HfTiSi (space group P-62m)
functional: r2SCAN+SOC
volume of the unit cell (9 atoms): 153.8 Å³

MoS3Se3W2 (space group Cm)
functional: MACE-MPA-0+D3(BJ) (machine-learned potential)
volume of the unit cell (18 atoms): 341.4 Å³

Fe2NiTi3 (space group P4/mmm)
functional: r2SCAN+rVV10
volume of the unit cell (6 atoms): 76.74 Å³

CaO6SrTe2 (space group P2_1/c)
functional: r²SCAN
volume of the unit cell: 323.8 Å³
number of atoms in the cell: 20

InRhZnZr (space group F-43m)
functional: r²SCAN
volume of the unit cell: 275.5 Å³
number of formula units Z: 4
volume per atom: 17.22 Å³

Al5InPSb5 (space group P3m1)
functional: r²SCAN
volume of the unit cell: 345.8 Å³
number of atoms in the cell: 12

Ba3O2Te (space group Cmcm)
functional: r2SCAN+rVV10
volume of the unit cell: 749.5 Å³
number of formula units Z: 4
volume per atom: 31.23 Å³

Ge2LaPd2 (space group I4/mmm)
functional: LDA
volume of the unit cell (10 atoms): 186.3 Å³

CaSr (space group Pmma)
functional: PBEsol
volume of the unit cell: 185.0 Å³
number of formula units Z: 2
volume per atom: 46.25 Å³

HgO2Pd (space group C2/m)
functional: HSE06
volume of the unit cell (8 atoms): 120.4 Å³

Cu2GeSTe3Zn (space group Cm)
functional: PBEsol
volume of the unit cell: 388.7 Å³
number of atoms in the cell: 16
volume per atom: 24.29 Å³

CuLuSn (space group P6_3mc)
functional: PBEsol
volume of the unit cell (6 atoms): 119.1 Å³

InNbO4 (space group P-4m2)
functional: PET-MAD-S 1.6 (machine-learned potential)
volume of the unit cell: 67.62 Å³
number of formula units Z: 1

CuMnReTa4W (space group Pmm2)
functional: PBEsol
volume of the unit cell: 368.1 Å³
number of atoms in the cell: 24

Ga2PSb (space group R3m)
functional: PBEsol
volume of the unit cell (hexagonal axes, 12 atoms): 293.6 Å³
volume per atom: 24.47 Å³

BiSbSeTe2 (space group Cm)
functional: PET-OMat-S+D3(BJ) (machine-learned potential)
volume of the unit cell: 621.3 Å³
number of atoms in the cell: 20

CrN6Nb3Ti2 (space group P3m1)
functional: MACE-MPA-0 (machine-learned potential)
volume of the unit cell (12 atoms): 120.5 Å³

BiCoF6 (space group P-1)
functional: r2SCAN+U
volume of the unit cell: 117.3 Å³
number of formula units Z: 1

SSb2Se2 (space group C2/m)
functional: HSE06+D3(BJ)
volume of the unit cell (10 atoms): 246.1 Å³

Cr2N (space group P-31m)
functional: PET-OMat (a learned potential that was trained on PBE), at its own relaxed structure and not DFT's
volume of the unit cell: 86.49 Å³
number of formula units Z: 3

Co8CuZr3 (space group R3m)
functional: r²SCAN
volume of the unit cell (hexagonal axes, Z = 3): 481.3 Å³

Ca7O48Ru16Ti (space group P31m)
functional: r²SCAN
volume of the unit cell (Z = 1): 890.6 Å³

Mg3TiCo4 (space group P4/mmm)
functional: MACE-MPA-0 (machine-learned potential)
volume of the unit cell: 109.0 Å³
number of formula units Z: 1
volume per atom: 13.63 Å³

Au2Ta3 (space group I4/mmm)
functional: r2SCAN+SOC
volume of the unit cell (10 atoms): 174.8 Å³